We ran r2SCAN with HSE06 band edges on a vacancy on the Al sublattice in AlYTeO6 [#163] (at the chemical potential limit most favorable to the defect) and found that its formation energy ΔEf with the Fermi level at the center of the bandgap is 4.22 eV.
When AlAuO2 [#194] (temperature: 300) is calculated with Boltzmann equation in PET-MAD, on a structure that the potential relaxed and DFT didn't, the relative coherence contribution to the lattice thermal conductivity at 300 K (BTE, machine-learned potential) is 0.44 %, the Γ_4ph/Γ_total of heat-carrying modes (300 K, BTE, ML potential) is 8.4 %, the mean free path above which phonons carry half of the heat at 300 K (Boltzmann transport, machine-learned potential) is 75.0 nm, the lattice thermal conductivity κa at 300 K (Boltzmann transport, ML potential) is 45.21 W/m-K, the lattice thermal conductivity along the b axis at 300 K from the Boltzmann transport equation with a machine-learning potential is 45.21 W/m-K and the lattice thermal conductivity along the c axis at 300 K (BTE, MLIP) is 43.07 W/m-K.
We ran DFT (r2SCAN) on CoNi3Ga4 [I4/mmm] and found that its D(EF) is 0.31 per eV per atom.
We ran LAK on Ga2InNSb2 [#8] (remark: doubtful: it includes the strain energy of another functional's geometry) and found that its formation energy is -0.03 eV/atom.
We ran r2SCANh on a neutral vacancy on the O sublattice in NbO5As [#85] (O-rich conditions) and found that its E_form is 2.60 eV.
When CO2 [Pbcn] (at 1.5 GPa) is calculated with DFT-LDA, the average electron effective mass is 1.33 mₑ.
We ran r2SCAN+rVV10 shifted to the HSE06 gap on La2Cl5 [P21/m] and found that its theoretical optical absorption onset relative to Eg is 0.12 eV, its direct absorption edge (α = 10 μm⁻¹) is 1.70 eV, its α at 589 nm (direct transitions only) is 5.8 per μm and its maximum theoretical PV efficiency for a 0.5-micrometer-thick absorber (direct absorption only) is 28.7 %.
When GaCuZr [#194] is calculated with DFT (r2SCAN), the formation energy is -0.49 eV/atom.
When In3AlSb4 [I-42m] is calculated with DFT (PBEsol) (remark: doubtful: differences from other cells or methods may come from unequal k-meshes, smearings or other settings), the average linear thermal expansion coefficient at 300 K is 4.228 10⁻⁶/K and the Grüneisen parameter at 300 K is 0.482.
We ran DFT (r2SCAN) on Pr2Zr2O7 [Fd-3m] and found that its formation energy is -3.75 eV/atom.
We ran r2SCAN+rVV10 on Nb2CuSi2 [P4/mbm] and found that its ρ is 6.93 g cm⁻³, its energy relative to competing phases is 180 meV per atom, its atomization energy per atom is 5.87 eV/atom and its density of states at the Fermi energy is 0.72 per eV per atom.
When Nb4VCrMn6 [I4/mmm] is calculated with GAM, the average volume per atom is 13.4 Å^3/atom.
We ran hybrid DFT (HSE06) on ScBi3O6 [#148] and found that its theoretical VBM–CBM gap is 3.46 eV.
We ran DFT (PBEsol) on Ni5Ru4 [#139] (lattice parameters set to Fe4Ni5 values) and found that its D(E) averaged from about 0.2 eV below to about 0.2 eV above EF is 1.336 states/eV per atom, its Hill shear modulus is 174.4 GPa, its Young's modulus (Voigt–Reuss–Hill average) is 458.7 GPa, its single-crystal elastic constant C11 is 635.5 GPa, its single-crystal elastic constant C12 is 226.1 GPa and its single-crystal elastic constant C13 is 350.0 GPa.
We ran HSE06+BSE on Hf2SiGeO8 [I-4m2] and found that its EB of the lowest-lying direct exciton is 0.657 eV and its RI at 589 nm (incl. excitons) is 1.969.
We ran HSE06 + SOC on the Hg0.5Zn0.125Cd0.375Te/Cd0.3125Mg0.6875Te interface, (001) orientation, at the in-plane lattice constant of CdTe and found that its conduction band offset ΔEc (positive if lower in the first layer) is 1.186 eV, its valence band offset ΔEv (positive if lower in the second layer) is 0.690 eV, its theoretical band gap of the first layer is 0.438 eV and its theoretical band gap of the second layer is 2.313 eV.
We ran DFT (r2SCAN) on the 155Gd Mössbauer spectrum of Gd2SiO7C [#2] and found that its average isomer shift relative to the SmPd3 source is 0.58 mm/s.
We ran DFT (r2SCAN) on Ti5Sb3Se [#193] and found that its mean Bader charge on titanium atoms is 1.16 e, its mean Bader charge on antimony atoms is -1.51 e and its mean Bader charge on selenium atoms is -1.27 e.
When a Co interstitial defect in Zn2MgS3 [#36] is calculated with the study of a defect in DD-RSH-CAM (with r2SCAN's lattice and size correction), the depth of the defect donor level below the conduction band edge (DD-RSH-CAM functional) is 0.23 eV and the DD-RSH-CAM energy separation between the deepest defect level and the nearer of the VBM and CBM is 1.80 eV.
We ran r2SCAN + SOC on electrons in Ba3AsN [#12] and found that its maximum PF/τ at 300 K is 7.9 ×10¹⁰ W/(m K² s), its maximum PF/τ at 600 K is 25 ×10¹⁰ W/(m K² s) and its maximum PF/τ at 900 K is 47 ×10¹⁰ W/(m K² s).
We ran DFT (r2SCAN) on Ir3BaSi2 [#191] and found that its distance between the nearest iridium and silicon atoms is 2.45 Å and its distance between the nearest barium and silicon atoms is 3.36 Å.
We ran DFT (r2SCAN) on ordered Sr0.5Ca0.5H2 [#62] and found that its E_hull is 16 meV per atom, its atomization energy per atom is 2.85 eV/atom and its ρ is 2.74 g cm⁻³.
We ran r2SCAN+rVV10 on melt-quenched amorphous Sb13As6Ge6Se75 (remark: a learned potential made the glass; its conductivities tend to be high) and found that its amorphous limit of thermal conductivity (Cahill–Pohl) at 300 K is 0.25 W/m-K, its high-temperature amorphous limit of thermal conductivity (Cahill–Pohl) is 0.25 W/m-K, its vL is 2.12 km/s and its shear wave velocity is 1.13 km/s.
We ran r2SCAN with HSE06 band edges on a vacancy on the O sublattice in SnMg6O8 [#225] (on the 24e position, fractional coordinates 0.24, 0, 0) (remark: further charges may be stable; The perfect crystal gains by a distortion that a defect or a carrier set off in another calculation, so it is probably unstable at 0 K, and these numbers are for the undistorted form) and found that its charge-state transition level (+2/+1) referenced to the VBM is 2.19 eV, its charge-state transition level (+2/+1) under the CBM is 3.38 eV, its charge-state transition level (+1/0) referenced to the VBM is 2.84 eV and its donor ionization energy (+1/0) is 2.73 eV.